Computed values

- BaHfAu2Ga2 (space group P-6m2): r2SCAN bulk modulus 82 GPa
- KSb2O4H2Te2 (space group R-3): r2SCAN electron density of states mass 0.56 m_e, effective density of conduction states at 300 K 1.1e+19 per cm³, distance to the next conduction band 0.31 eV, hole mass 0.81 m_e, hole density of states mass 1.9 m_e, effective density of valence states at 300 K 6.7e+19 per cm³